Computed values

Task: estimate the DFT-PBEsol result for WGeAs (C2/m).
Answer: net magnetic moment 0.00 μB/atom

Q: What does HSE06 with spin–orbit coupling give for the GaSb–InxAl1−xAs (x = 0.8125) heterointerface on a (001) AlP0.25Sb0.75 substrate?
A: The electron barrier from the first layer into the second is -0.774 eV, the hole barrier from the first layer into the second is 0.812 eV, the calculated first layer's gap is 0.684 eV and the calculated second layer's gap is 0.722 eV.